First-principles data

IrPtSnSiSb [P-3m1]
functional: r2SCAN+rVV10
density ρ: 10.77 g/cc
E_hull (compound itself excluded from the hull): 135 meV/atom
cohesive energy: 5.41 eV per atom
D(E_F): 0.30 per eV per atom

CuTaWO7 [P-1]
functional: r2SCAN+rVV10
density ρ: 8.16 g/cc
E_hull (compound itself excluded from the hull): 61 meV/atom
cohesive energy: 6.22 eV per atom

Nb5Se4 [I4/m]
functional: r2SCAN meta-GGA
density ρ: 7.60 g/cc
E_hull (compound itself excluded from the hull): 12 meV/atom
cohesive energy: 5.50 eV per atom
D(E_F): 0.53 per eV per atom

CsCr5S8 [C2/m]
functional: r2SCAN meta-GGA
density ρ: 3.99 g/cc
E_hull (compound itself excluded from the hull): -26 meV/atom
cohesive energy: 4.14 eV per atom